Simulation summary

According to r²SCAN shifted to the HSE06 gap, Na2HI in P4/nmm has a refractive index at 589 nm (across c) of 1.84 and a refractive index at 589 nm (along c) of 1.85.
According to r²SCAN+rVV10 shifted to the HSE06 gap, CdCs2Br3Cl in Immm has a refractive index at 589 nm (along a) of 1.78, a refractive index at 589 nm (along b) of 1.81 and a refractive index at 589 nm (along c) of 1.82.
According to r²SCAN+rVV10 shifted to the HSE06 gap, C4H4Br2O2 in Pbca has a refractive index at 589 nm (along a) of 1.83, a refractive index at 589 nm (along b) of 1.77 and a refractive index at 589 nm (along c) of 1.67.
According to r²SCAN+rVV10 shifted to the HSE06 gap, ordered Sr0.5Ca0.5InBr3 in R3 has a refractive index at 589 nm (across c) of 2.01 and a refractive index at 589 nm (along c) of 1.98.